Zr$_4$NiGe (P4/mcc, #124) was studied in r²SCAN, where its maximum atomic magnetic moment μ$_{max}$ equals 0.04 μ_B, its μ$_{0M}$ equals 0.03 T and its absolute spin polarisation at the Fermi level equals 12 %.